Simulation summary

We ran r2SCAN on Cd3Hg2ZnTe6 (Cm) (-3% equibiaxial strain in (001)) and found that its mean atomic volume is 33.0 A^3/atom.